Simulation summary

Crystal	Space group	Functional	Result
Y2PdCu3Ge4	P-4m2	DFT-r2SCAN	PDOS(E_F) of yttrium 4d orbitals per eV per atom of Y 0.46; PDOS(E_F) of palladium 4d orbitals per eV per atom of Pd 0.28; PDOS(E_F) of copper 3d orbitals per eV per atom of Cu 0.11; PDOS(E_F) of germanium 4s orbitals per eV per atom of Ge 0.045; PDOS(E_F) of germanium 4p orbitals per eV per atom of Ge 0.30
SrZn3	Cmcm, no. 63	DFT-r2SCAN	PDOS(E_F) of strontium 4d orbitals per eV per atom of Sr 0.69; PDOS(E_F) of zinc 3d orbitals per eV per atom of Zn 0.006
AuSn5	Cmmm, no. 65	DFT-r2SCAN	PDOS(E_F) of gold 5d orbitals per eV per atom of Au 0.099; PDOS(E_F) of tin 5s orbitals per eV per atom of Sn 0.076; PDOS(E_F) of tin 5p orbitals per eV per atom of Sn 0.42
Mg2Rh2In3	C2/m, no. 12	DFT-r2SCAN	PDOS(E_F) of rhodium 4d orbitals per eV per atom of Rh 0.42; PDOS(E_F) of indium 5s orbitals per eV per atom of In 0.059; PDOS(E_F) of indium 5p orbitals per eV per atom of In 0.36
Pd5AgAs2	Immm, no. 71	DFT-r2SCAN	PDOS(E_F) of palladium 4d orbitals per eV per atom of Pd 0.33; PDOS(E_F) of silver 4d orbitals per eV per atom of Ag 0.065; PDOS(E_F) of arsenic 4s orbitals per eV per atom of As 0.064; PDOS(E_F) of arsenic 4p orbitals per eV per atom of As 0.55
Fe2P5O16	P2/c	r²SCAN+U	PDOS(E_F) of iron 3d orbitals per eV per atom of Fe 0.21; PDOS(E_F) of phosphorus 3p orbitals per eV per atom of P 0.004; PDOS(E_F) of oxygen 2p orbitals per eV per atom of O 0.27
Mg3Ag6In2	C2/m	DFT-r2SCAN	PDOS(E_F) of silver 4d orbitals per eV per atom of Ag 0.039; PDOS(E_F) of indium 5s orbitals per eV per atom of In 0.072; PDOS(E_F) of indium 5p orbitals per eV per atom of In 0.65
Sc3MgC	C2/m, no. 12	DFT-r2SCAN	PDOS(E_F) of scandium 3d orbitals per eV per atom of Sc 0.79; PDOS(E_F) of carbon 2p orbitals per eV per atom of C 0.082
SrCa2YbSb2O	I4mm, no. 107	r²SCAN+rVV10	PDOS(E_F) of oxygen 2p orbitals per eV per atom of O 0.001
Y5HfSb6	C2/m	r²SCAN+rVV10	PDOS(E_F) of yttrium 4d orbitals per eV per atom of Y 0.28; PDOS(E_F) of hafnium 5d orbitals per eV per atom of Hf 0.51; PDOS(E_F) of antimony 5s orbitals per eV per atom of Sb 0.002; PDOS(E_F) of antimony 5p orbitals per eV per atom of Sb 0.078
Ta3Fe2Ru	P4/mmm, no. 123	DFT-r2SCAN	PDOS(E_F) of tantalum 5d orbitals per eV per atom of Ta 0.61; PDOS(E_F) of iron 3d orbitals per eV per atom of Fe 0.45; PDOS(E_F) of ruthenium 4d orbitals per eV per atom of Ru 0.32
Ca2Pd6BAs	Pmmn, no. 59	DFT-r2SCAN	PDOS(E_F) of calcium 3d orbitals per eV per atom of Ca 0.17; PDOS(E_F) of palladium 4d orbitals per eV per atom of Pd 0.21; PDOS(E_F) of boron 2p orbitals per eV per atom of B 0.45; PDOS(E_F) of arsenic 4s orbitals per eV per atom of As 0.020; PDOS(E_F) of arsenic 4p orbitals per eV per atom of As 0.49
LaSc2Au4Zn	R-3m	DFT-r2SCAN	PDOS(E_F) of lanthanum 5d orbitals per eV per atom of La 0.82; PDOS(E_F) of lanthanum 4f orbitals per eV per atom of La 0.11; PDOS(E_F) of scandium 3d orbitals per eV per atom of Sc 1.00; PDOS(E_F) of gold 5d orbitals per eV per atom of Au 0.061; PDOS(E_F) of zinc 3d orbitals per eV per atom of Zn 0.007
NiSBr	Pmmn, no. 59	r²SCAN+rVV10	PDOS(E_F) of nickel 3d orbitals per eV per atom of Ni 0.56; PDOS(E_F) of sulfur 3p orbitals per eV per atom of S 0.61; PDOS(E_F) of bromine 4p orbitals per eV per atom of Br 0.26
LaPtIn2	Cmcm, no. 63	DFT-r2SCAN	PDOS(E_F) of lanthanum 5d orbitals per eV per atom of La 0.72; PDOS(E_F) of lanthanum 4f orbitals per eV per atom of La 0.096; PDOS(E_F) of platinum 5d orbitals per eV per atom of Pt 0.25; PDOS(E_F) of indium 5s orbitals per eV per atom of In 0.040; PDOS(E_F) of indium 5p orbitals per eV per atom of In 0.45
Ti8ON3	C2/m, no. 12	DFT-r2SCAN	PDOS(E_F) of titanium 3d orbitals per eV per atom of Ti 1.11; PDOS(E_F) of oxygen 2p orbitals per eV per atom of O 0.075; PDOS(E_F) of nitrogen 2p orbitals per eV per atom of N 0.12